Calculated properties

According to r²SCAN, Li₅Si₂BO₈ (space group Pc, monoclinic) has a cell volume of 285.8 Å³ and a number of formula units Z of 2. At the r²SCAN level, TiCr₂P₃ (space group Pm, monoclinic) shows a cell volume of 358.6 Å³ and a number of formula units Z of 4. According to HSE, V₂MoCr (space group F4̄3m, cubic) has a cell volume of 208.6 Å³ and a number of formula units Z of 4. At the RPBE level, CuPt-ordered In₀.₅Ga₀.₅P (space group R3m, rhombohedral) shows a cell volume (hexagonal axes, 12 atoms) of 292.8 Å³. At the r2SCAN+rVV10 level, Cs2HgTe2 (space group I4/mmm) shows a cell volume (10 atoms) of 546.8 Å³. At the GGA-PBE level, LaRu₂Si₂ (space group I4/mmm, tetragonal) shows a cell volume (Z = 2) of 181.0 Å³. At the r2SCAN+D3(BJ) level, AsTe₂ (space group P2₁, monoclinic) shows a cell volume of 366.4 Å³ and a number of atoms in the cell of 12. According to r²SCAN, Sr₂VO₄Cl (space group Pbcm, orthorhombic) has a cell volume (Z = 4) of 565.4 Å³ and a volume per atom of 17.67 Å³. At the GAM level, TiAgZnIn (space group P4mm, tetragonal) shows a cell volume (Z = 1) of 73.40 Å³ and a volume per atom of 18.35 Å³. According to PBE+D3(BJ), AgInCl₄ (space group C2/m, monoclinic) has a cell volume of 301.1 Å³ and a number of formula units Z of 2. According to r²SCAN, K₃CuF₅ (space group C2/c, monoclinic) has a cell volume of 582.5 Å³, a number of atoms in the cell of 36 and a volume per atom of 16.18 Å³. At the r²SCAN level, SrWO3 (space group Pm-3m) shows a cell volume of 63.55 Å³, a number of atoms in the cell of 5 and a volume per atom of 12.71 Å³. According to PET-OMAD-S (machine-learned potential), In₃Al₂Sb₅ (space group Cm, monoclinic) has a cell volume of 646.4 Å³ and a number of formula units Z of 2. At the r2SCAN+rVV10 level, MgScRh4 (space group F-43m) shows a cell volume (24 atoms) of 381.5 Å³ and a volume per atom of 15.90 Å³. At the AM05 level, ordered In₀.₂₅Al₀.₇₅Sb₀.₅P₀.₅ (space group P3m1, trigonal) shows a cell volume of 207.4 Å³, a number of atoms in the cell of 8 and a volume per atom of 25.93 Å³. According to r2SCAN+D3(BJ), C₂H₁₂F₆N₂Si (space group C2/c, monoclinic) has a cell volume of 822.8 Å³ and a number of atoms in the cell of 92.